Simulation summary

- Sc(0001)–SrF$_{2}$(111) (fluorite structure) interface: r²SCAN+rVV10 interfacial distance 2.04 angstrom
- Mn3Sn2 in Pnma, -2.25% biaxial strain in the (001) plane: HSE12 (remark: doubtful) volume per atom 20.5 Å^3/atom